{"formula": "SnC7", "sg": "P-43m, no. 215", "xc": "DFT (PBEsol)", "estimated Vickers hardness (empirical correlation) [GPa]": 30.85, "polycrystalline P-wave velocity [km/s]": 10.25, "speed of sound (shear waves, polycrystal) [km/s]": 6.217, "θD^el [K]": 1024}